{"formula": "DyPtSi", "sg": "Pnma", "xc": "r2SCAN meta-GGA", "remark": "the crystal is unstable", "negative of the reaction energy for O₂ uptake [eV per molecule]": 10.46}
{"formula": "NiSi3P4", "sg": "I-42m", "xc": "r2SCAN meta-GGA", "negative of the reaction energy for O₂ uptake [eV per molecule]": 8.75, "O₂ uptake by weight in the first reaction step [%]": 24.0}
{"formula": "CsLaZnTe3", "sg": "Cmcm", "xc": "r2SCAN meta-GGA", "negative of the reaction energy for O₂ uptake [eV per molecule]": 6.97, "O₂ uptake by weight in the first reaction step [%]": 1.5}